DFT results

- BaIn2Te2S2 in Cccm, at 300 K: r2SCAN+rVV10 lattice thermal conductivity along the a axis within a single 100 nm grain 1.6 W/mK, single-grain lattice thermal conductivity κ_l (b axis, 100 nm grain) 0.86 W/mK, single-grain lattice thermal conductivity κ_l (c axis, 100 nm grain) 0.72 W/mK
- Ho2O2Se in No. 164, temp. 600 K: DFT (r2SCAN) lattice thermal conductivity along the a axis within a single 100 nm grain 6.2 W/mK, single-grain lattice thermal conductivity κ_l (b axis, 100 nm grain) 6.2 W/mK, single-grain lattice thermal conductivity κ_l (c axis, 100 nm grain) 3.6 W/mK
- KPr(SeO4)2 in No. 14, temp. 300 K: DFT (r2SCAN) lattice thermal conductivity along the a axis within a single 100 nm grain 0.63 W/mK, single-grain lattice thermal conductivity κ_l (b axis, 100 nm grain) 1.1 W/mK, single-grain lattice thermal conductivity κ_l (c axis, 100 nm grain) 1.1 W/mK
- Sr3Mg2Cu2P4 in No. 164, temp. 300 K: DFT (r2SCAN) lattice thermal conductivity along the a axis within a single 100 nm grain 3.6 W/mK, single-grain lattice thermal conductivity κ_l (b axis, 100 nm grain) 3.6 W/mK, single-grain lattice thermal conductivity κ_l (c axis, 100 nm grain) 2.1 W/mK